Simulation summary

Formula & Space group & Method & Result \\
\hline
orthorhombic Mg$_2$Pt$_5$In & Pbam, orthorhombic & DFT-r2SCAN & Bader volume averaged over Mg sites 5.1 Å3; Bader volume averaged over Pt sites 20.3 Å3; Bader volume averaged over In sites 14.8 Å3 \\
orthorhombic La$_2$FeRu$_2$ & Immm, orthorhombic & DFT-r2SCAN & Bader volume averaged over La sites 21.8 Å3; Bader volume averaged over Fe sites 16.2 Å3; Bader volume averaged over Ru sites 23.0 Å3 \\
(H3O)SO3Cl & Pnma & r²SCAN+rVV10 & Bader volume averaged over H sites 1.3 Å3; Bader volume averaged over S sites 4.7 Å3; Bader volume averaged over Cl sites 29.3 Å3; Bader volume averaged over O sites 17.3 Å3 \\
orthorhombic Gd$_3$Pt & Pnma, orthorhombic & DFT-r2SCAN & Bader volume averaged over Gd sites 26.6 Å3; Bader volume averaged over Pt sites 35.7 Å3 \\